Calculated properties

With PET-MAD-S 1.6 (machine-learned potential), we obtain for In4P3As (Amm2, no. 38) a volume of the conventional unit cell of 422.1 Å³, a number of formula units Z of 2 and a volume per atom of 26.38 Å³.

Calculations on Ti6Nb2MoNi3 (Cmmm) with r2SCAN+rVV10 yield a unit cell volume of 358.3 Å³, a number of formula units Z of 2 and a volume per atom of 14.93 Å³.

With r2SCAN, we obtain for Sc6Si2SeS3 (C2/m, no. 12) a unit-cell volume of 459.8 Å³ and a number of formula units Z of 2.

With HSE06, we obtain for ZnLaGe3 (I-4m2, no. 119) a volume of the unit cell of 213.5 Å³ and a number of atoms in the cell of 10.

With r2SCAN, we obtain for ThLi2F6 (Fm-3m, no. 225) a cell volume V of 382.7 Å³, a number of formula units Z of 4 and a volume per atom of 10.63 Å³.

Calculations on SrCu2F6 (P-31m) with r2SCAN0 yield a volume of the unit cell (Z = 1) of 125.1 Å³.

Calculations on Y6Ca2RaO12 (P-6, no. 174) with r2SCAN yield a unit cell volume (Z = 1) of 308.3 Å³ and a volume per atom of 14.68 Å³.

With SevenNet-l3i5 (machine-learned potential), we obtain for BaO4I2 (Ccce) a cell volume of 659.2 Å³ and a number of atoms in the cell of 28.

With PBEsol, we obtain for chalcopyrite copper indium selenide (I-42d, no. 122) a volume of the conventional unit cell of 383.6 Å³ and a number of formula units Z of 4.

Calculations on Zr3N2O3 (Cmc21, no. 36) with PBEsol yield a unit cell volume (32 atoms) of 452.9 Å³.

Calculations on chromium diboride (R-3m, no. 166) with SevenNet-0 (machine-learned potential) yield a cell volume (hexagonal axes, 18 atoms) of 143.8 Å³ and a volume per atom of 7.990 Å³.

With SevenNet-0 (machine-learned potential), we obtain for Mo2V3 (R-3m, no. 166) a unit cell volume (hexagonal axes) of 215.7 Å³ and a number of formula units Z of 3.

With MS-PBEl, we obtain for MoP2 (P6/mmm) a volume of the conventional unit cell (3 atoms) of 41.15 Å³.

Calculations on Ba2PtO2H2S2 (C2/m, no. 12) with r2SCAN yield a conventional cell volume (Z = 2) of 341.1 Å³ and a volume per atom of 18.95 Å³.

With N12, we obtain for Ti5Ge3C (P63/mcm, no. 193) a unit cell volume (18 atoms) of 249.8 Å³ and a volume per atom of 13.88 Å³.

Calculations on silicon dioxide (Ima2, no. 46) with non-SCC DFTB (tight binding) yield a unit cell volume (24 atoms) of 402.5 Å³.